Calculations on rhombohedral Al2MoW4 [R-3m, no. 166] with PBEsol yield a volume of the conventional unit cell (hexagonal axes) of 323.2 Å³ and a number of atoms in the cell of 21.
Calculations on ZnCdAl2Ga2O8 [C2/m] with HISS yield a cell volume of 287.0 Å³ and a number of formula units Z of 2.
With PET-MAD-S 1.6 (machine-learned potential), we obtain for tetragonal PbGeTe4 [I422, no. 97] a unit cell volume (12 atoms) of 374.0 Å³.
With PET-OMAD-S (machine-learned potential), we obtain for CuAu-ordered AlGaN2 [P-4m2] a volume of the conventional unit cell of 43.71 Å³ and a number of formula units Z of 1.
With r2SCAN+rVV10, we obtain for monoclinic CuNiFeS4 [C2/m, no. 12] a volume of the conventional unit cell of 966.0 Å³ and a number of atoms in the cell of 56.
Calculations on monoclinic CaPbCdO2Cl2 [Cm, no. 8] with r2SCAN+rVV10 yield a unit cell volume of 284.1 Å³ and a number of atoms in the cell of 14.
Calculations on alpha-Ta2C with HSE06 yield a volume of the unit cell of 41.19 Å³ and a number of atoms in the cell of 3.
Calculations on Be8Se7O [P3m1] with PET-OMAD-S (machine-learned potential) yield a unit cell volume of 246.2 Å³ and a number of formula units Z of 1.
Calculations on monoclinic Ba3Ca3CdAu4 [Cm, no. 8] with LDA yield a unit cell volume of 630.3 Å³, a number of atoms in the cell of 22 and a volume per atom of 28.65 Å³.
With HSE06, we obtain for MgCdZnTeSe2 [C2] a unit cell volume of 674.5 Å³ and a number of formula units Z of 4.
With HSE06, we obtain for ZrSi2O6 [C2/c] a cell volume V (36 atoms) of 463.7 Å³.
With r2SCAN+rVV10, we obtain for orthorhombic InCl2F [Immm, no. 71] a unit cell volume of 177.0 Å³ and a number of formula units Z of 2.
Calculations on tetragonal Zn2AsAt [I-42d, no. 122] with r2SCAN+rVV10 yield a volume of the conventional unit cell (Z = 4) of 445.9 Å³ and a volume per atom of 27.87 Å³.
With r2SCAN+rVV10, we obtain for tetragonal KPt2In2 [I4/mmm, no. 139] a volume of the unit cell of 231.7 Å³ and a number of formula units Z of 2.
Calculations on monoclinic Sr2Sb2O3Se2 [C2, no. 5] with r2SCAN yield a unit-cell volume (Z = 2) of 399.1 Å³ and a volume per atom of 22.17 Å³.
With PBE+U, we obtain for monoclinic Cr2V4O11 [C2/m, no. 12] a unit cell volume of 396.8 Å³ and a number of formula units Z of 2.